{"compound": "Al3As4Ga3N2", "space_group": "No. 156", "method": "GGA-PBEsol", "volume of the unit cell [Å³]": 224.4, "number of formula units Z": 1}
{"compound": "BaSr2CaS4", "space_group": "Cmmm", "method": "LDA", "unit-cell volume [Å³]": 414.9, "number of formula units Z": 2}
{"compound": "P2S6Th", "space_group": "No. 84", "method": "r²SCAN", "cell volume (18 atoms) [Å³]": 489.2}
{"compound": "F6KPuSr", "space_group": "No. 163", "method": "r²SCAN", "cell volume (18 atoms) [Å³]": 353.0, "volume per atom [Å³]": 19.61}
{"compound": "Hf2MgO6Rb2", "space_group": "No. 148", "method": "r²SCAN", "unit cell volume (hexagonal axes) [Å³]": 518.4, "number of formula units Z": 3}
{"compound": "AlSr2Zn3", "space_group": "No. 187", "method": "AM05", "conventional cell volume [Å³]": 146.3, "number of formula units Z": 1}
{"compound": "wurtzite CdTe", "space_group": "P63mc", "method": "PET-MAD-S 1.6 (machine-learned potential)", "volume of the unit cell (4 atoms) [Å³]": 140.9}
{"compound": "Ag2Br6CaSr", "space_group": "No. 146", "method": "r²SCAN+rVV10", "unit cell volume (hexagonal axes, 30 atoms) [Å³]": 908.7}
{"compound": "GeRb4S4", "space_group": "No. 137", "method": "r²SCAN+rVV10", "volume of the conventional unit cell (18 atoms) [Å³]": 571.9}
{"compound": "NiRh", "space_group": "No. 141", "method": "PET-OMat-S (machine-learned potential)", "unit cell volume (8 atoms) [Å³]": 99.58}
{"compound": "AlSn", "space_group": "No. 194", "method": "r²SCAN", "unit cell volume [Å³]": 94.00, "number of atoms in the cell": 4, "volume per atom [Å³]": 23.50}
{"compound": "F5ORbTiZn", "space_group": "No. 74", "method": "PBE0", "unit cell volume [Å³]": 551.2, "number of atoms in the cell": 36}
{"compound": "Al2CrO8Te", "space_group": "No. 65", "method": "GGA-PBEsol", "volume of the conventional unit cell [Å³]": 232.1, "number of formula units Z": 2}
{"compound": "Ge3Sn3S2Se4", "space_group": "P-3m1", "method": "r²SCAN", "cell volume V (12 atoms) [Å³]": 284.6}
{"compound": "zinc-blende SZn", "space_group": "No. 216", "method": "PET-OMAD-S (machine-learned potential)", "volume of the unit cell [Å³]": 153.8, "number of formula units Z": 4}
{"compound": "AlFO2Sr", "space_group": "No. 9", "method": "r²SCAN", "unit-cell volume (Z = 12) [Å³]": 948.0}
{"compound": "Ni3Cu", "space_group": "R-3m", "method": "GGA-PBEsol", "volume of the unit cell (hexagonal axes) [Å³]": 126.9, "number of atoms in the cell": 12}
{"compound": "MgS", "space_group": "No. 186", "method": "GGA-PBEsol", "cell volume V (Z = 4) [Å³]": 180.5, "volume per atom [Å³]": 22.56}
{"compound": "CaNb6Sn6", "space_group": "No. 191", "method": "r²SCAN+rVV10", "unit cell volume (Z = 1) [Å³]": 279.2}
{"compound": "B2Ba2O5", "space_group": "No. 14", "method": "r²SCAN", "unit cell volume (36 atoms) [Å³]": 564.1}
{"compound": "C3GePb3Sn", "space_group": "No. 6", "method": "GGA-PBE", "conventional cell volume (Z = 1) [Å³]": 176.7, "volume per atom [Å³]": 22.09}
{"compound": "Hf3NOs2Ta", "space_group": "No. 227", "method": "r²SCAN", "unit cell volume (Z = 16) [Å³]": 1812}
{"compound": "Se3Ti2", "space_group": "No. 166", "method": "BEEF-vdW", "cell volume (hexagonal axes) [Å³]": 326.9, "number of atoms in the cell": 15}
{"compound": "SrSiO2Se", "space_group": "Cm", "method": "r²SCAN+rVV10", "unit cell volume (Z = 6) [Å³]": 612.0}